formula	symmetry	functional	result
hexagonal FeGaO3	#194	MACE-MPA-0 (machine-learned potential)	unit-cell volume 108.8 Å³; number of formula units Z 2; volume per atom 10.88 Å³
rhombohedral SrPbS2	#166	SevenNet-0 (machine-learned potential)	unit-cell volume (hexagonal axes) 332.4 Å³; number of atoms in the cell 12; volume per atom 27.70 Å³